Calculated properties

| Formula | Space group | Theory | Result |
|---|---|---|---|
| SrCaPtAg | C2 | HSE06 | cell volume 216.5 Å³; number of formula units Z 2 |
| Fr2CaZnI6 | P-3m1 | r2SCAN | volume of the conventional unit cell 440.7 Å³; number of formula units Z 1 |
| Be2PbSnP4 | I-4 | r2SCAN | unit-cell volume (16 atoms) 326.2 Å³; volume per atom 20.39 Å³ |
| TaMoPt2 | Cmmm | MS-B86bl | unit cell volume (Z = 2) 123.4 Å³; volume per atom 15.42 Å³ |
| PbBi7O8Cl8 | P4mm | HSE06+D3 | volume of the unit cell 871.7 Å³; number of atoms in the cell 48 |
| Cd2TeI2 | P3m1 | r2SCAN+rVV10 | unit-cell volume (Z = 1) 177.7 Å³ |
| Mo3AsP2 | P-6m2 | r2SCAN+SOC | unit cell volume 89.80 Å³; number of formula units Z 1 |
| Sc2AsS | C2/m | PET-MAD-S 1.6 (machine-learned potential) | cell volume V (Z = 2) 153.0 Å³; volume per atom 19.13 Å³ |
| WMoP2Br2 | P-6m2 | PBE+D3(BJ) | conventional cell volume 105.7 Å³; number of formula units Z 1; volume per atom 17.62 Å³ |
| NiZnGa | I4/mmm | r2SCAN+rVV10 | unit cell volume (12 atoms) 158.4 Å³ |
| Au4Ag2Cd2Sn | C2/m | BEEF-vdW | cell volume (18 atoms) 371.1 Å³ |
| wurtz-stannite Ag2CdGeS4 | - | r2SCANh | unit-cell volume (Z = 2) 367.5 Å³ |
| Li6Sb | R-3m | r2SCAN | unit cell volume (hexagonal axes, 21 atoms) 387.0 Å³; volume per atom 18.43 Å³ |
| In4AlN2As3 | Cm | r2SCAN | unit cell volume 437.4 Å³; number of formula units Z 2 |
| Fe5Co2Ni3 | C2/m | r2SCAN | unit cell volume (Z = 2) 228.0 Å³ |
| Hf4S7Se | Pm | PET-OMAD-S+D3(BJ) (machine-learned potential) | volume of the unit cell (12 atoms) 250.4 Å³ |